First-principles data

Crystal; Space group; Case; experiment; Method; Result
cesium manganese iodide Cs2MnI4; P21/m, no. 11; -; -; r²SCAN+rVV10; "mass density 4.27 g/cc; signed distance to the hull of all other phases (positive above) 3 meV atom⁻¹; cohesive energy 2.95 eV/atom"
PbZr(AsO4)2; I-4; -; -; r²SCAN; "mass density 6.69 g/cc; signed distance to the hull of all other phases (positive above) 85 meV atom⁻¹; cohesive energy 4.98 eV/atom"
CaZn(SCN)4; P-1; -; -; r²SCAN; "mass density 2.04 g/cc; signed distance to the hull of all other phases (positive above) 275 meV atom⁻¹; cohesive energy 4.86 eV/atom"
thallium iron chloride Tl4Fe3Cl12; I4/mmm, no. 139; -; -; r²SCAN+U+rVV10; mass density 4.97 g/cc
KNi2P2; C2/m; -; -; r²SCAN; "mass density 3.84 g/cc; signed distance to the hull of all other phases (positive above) -48 meV atom⁻¹; cohesive energy 3.98 eV/atom; electronic DOS g(EF) 0.28 per eV per atom"
In(OH)3; Cc, no. 9; -; In(OH)3 (dzhalindite, Im-3): density 4.34 g/cm³ (X-ray density); r²SCAN+rVV10; "mass density 4.60 g/cc; cohesive energy 3.99 eV/atom"
intermetallic HoIrAl; Pnma, no. 62; -; -; GGA-PBE; "mass density 11.13 g/cc; signed distance to the hull of all other phases (positive above) -107 meV atom⁻¹; electronic DOS g(EF) 0.58 per eV per atom"
calcium beryllium fluoride Ca3Be2F10; P-1, no. 2; -; -; GGA-PBE; "mass density 2.77 g/cc; signed distance to the hull of all other phases (positive above) 46 meV atom⁻¹; cohesive energy 5.26 eV/atom"
cesium rubidium palladium carbide CsRbPdC2; P3m1, no. 156; -; -; GGA-PBEsol; "mass density 4.261 g/cc; avg. NN distance rNN 2.187 Å; average distance between Rb and its 12 nearest neighbours 3.561 Å; average distance between Cs and its 12 nearest neighbours 3.571 Å"
silver copper bromide AgCuBr2; P-4m2, no. 115; -; -; r²SCAN; "mass density 5.25 g/cc; signed distance to the hull of all other phases (positive above) 45 meV atom⁻¹; cohesive energy 2.73 eV/atom"
intermetallic Cs5PtAu3; Aea2, no. 41; -; -; r²SCAN; "mass density 6.38 g/cc; signed distance to the hull of all other phases (positive above) 31 meV atom⁻¹; cohesive energy 2.42 eV/atom"
W7Os3B2C6; P-6m2, no. 187; spin-unpolarized; -; r²SCAN; "mass density 16.48 g/cc; cohesive energy 7.84 eV/atom; electronic DOS g(EF) 0.225 per eV per atom"
zirconium vanadium oxide Zr4V2O11; C2/m, no. 12; -; -; GGA-PBE; "mass density 4.72 g/cc; cohesive energy 7.11 eV/atom"
lithium manganese fluoride Li2MnF6; P42/mnm, no. 136; -; -; GGA-PBE; "mass density 3.14 g/cc; signed distance to the hull of all other phases (positive above) -54 meV atom⁻¹; cohesive energy 4.24 eV/atom"
Pb2GeCl6; P212121, no. 19; -; -; r²SCAN+rVV10; "mass density 5.03 g/cc; cohesive energy 3.28 eV/atom"
cesium thallium scandium fluoride Cs2TlScF6; I4/m, no. 87; -; -; r²SCAN; "mass density 5.09 g/cc; signed distance to the hull of all other phases (positive above) -5 meV atom⁻¹; cohesive energy 4.62 eV/atom"